DFT results

- YCr(BO$_{3}$)$_{2}$ (R$\bar{3}$): r2SCAN+U elastic constant C$_{11}$ 349 GPa, elastic constant C$_{12}$ 134 GPa, elastic constant C$_{13}$ 118 GPa, elastic constant C$_{33}$ 208 GPa, elastic constant C$_{44}$ 74.3 GPa, elastic constant C$_{14}$ 32.7 GPa
- Y5Ni2 (C2/c): r2SCAN meta-GGA bulk modulus 55 GPa
- ZnVSi$_{2}$O$_{6}$ (C2/c): r2SCAN+U shifted to the HSE06 gap n$_{∞}$ 1.74, electronic part of the relative permittivity (ε$_{el}$) 3.01, refractive index at 589 nm 1.76, double refraction at long wavelengths 0.055, birefringence at a wavelength of 589 nm 0.062, direct-transition absorption onset at α = 1 × 10⁴ cm⁻¹ 4.17 eV
- HfIrAu$_{2}$ (P4/mmm): PET-OMAD-S (machine-learned potential) lowest zone-center optical phonon frequency (negative if imaginary) 97.53 cm⁻¹
- Na$_{2}$ZnSiTe$_{4}$ (I$\bar{4}$): PET-OMat-S+D3(BJ) (machine-learned potential) V/N 30.9 Å³ per atom
- monoclinic zirconium(IV) oxide, F$_{i}$-Ca$_{Zr}$: HSE06 hybrid DFT (remark: Ca_Zr–F_i(-1) can rearrange into a lower defect; the host may rearrange around Ca_Zr–F_i(-1); Ca_Zr–F_i can rearrange into a lower defect; the host may rearrange around Ca_Zr(0); F_i(+1) can rearrange into a lower defect; F_i can rearrange into a lower defect) complex binding energy for Fermi level at the host's own trapped hole's level (energy cost of separating the pair) 0.33 eV
- ScW$_{2}$Mn$_{9}$ (C2): r2SCAN meta-GGA G 74.6 GPa, elastic modulus 176 GPa, Poisson's ratio 0.18, volumetric mass density 8.70 g/cm^3, bulk modulus 90.4 GPa, universal anisotropy index A^U 0.04
- Rh$_{5}$Pt (P4/mmm): GGA-PBEsol density of states within about 0.2 eV of the Fermi energy 1.378 states/eV per atom
- MgNb2Ni3 (P4/mmm): HSEsol calculated electronic band gap 0.00 eV
- Ca$_{2}$Ni$_{3}$ (Immm): r2SCAN meta-GGA volume-normalized absorption cross section of a small nanosphere in water (400–700 nm) 19 μm²/μm³, volume-normalized absorption cross section of a small nanosphere in water (700–1350 nm) 5.6 μm²/μm³
- PtAu2In2Bi2 (C2/m): r2SCAN+rVV10 plasma energy ħω_p 5.11 eV, rms Fermi velocity ⟨v_F²⟩^(1/2) 8.77 ×10⁵ m/s, ρ·λ 17.2 ×10⁻¹⁶ Ω m², minimum plasma energy ħω_p 4.22 eV, largest intraband plasma frequency 5.88 eV, best-axis ρλ 13.8 ×10⁻¹⁶ Ω m²
- 6H-perovskite Ba3HoRu2O9: r2SCAN meta-GGA average Bader charge of Ba 1.61 e, average Bader charge of Ho 2.15 e, average Bader charge of Ru 1.94 e, average Bader charge of O -1.21 e
- RbPbIrH$_{6}$ (P3m1): r2SCAN meta-GGA calculated min. direct gap 2.525 eV
- tetragonal Sr$_{2}$Nb$_{5}$O$_{9}$(001)/orthorhombic Zn$_{2}$SnO$_{4}$(010) [spinel (110)] interface: r2SCAN+rVV10 with HSE06 band edges (remark: this method failed a lab check: a barrier's change between two metals on one substrate) p-type barrier height 2.76 eV
- CrFe3Pd6 (P21/m): r2SCAN meta-GGA average Bader charge of Cr 0.85 e, average Bader charge of Fe 0.69 e, average Bader charge of Pd -0.48 e
- Y$_{6}$AsPSe$_{4}$ (C2/m): GGA-PBEsol V/N 23.0 Å³ per atom